compound; space group; system; functional; result
(NH₄)₃CsSn₄Cl₁₂; P1; S atom occupying a Cl lattice site (S_Cl); r2SCAN+rVV10, against HSE06's band edges; "dopant acceptor level above the valence-band top 0.85 eV; defect's deepest level, from the nearer band edge 0.85 eV"
Zn₃Ga₂Se₆; R3; neutral vacant Ga site (Va_Ga) (site 2 of 2), 44-atom cell; DFT (r2SCAN); "mean outward shift of the defect site's first shell of neighbours -0.134 Å; largest shift of a host atom 0.172 Å"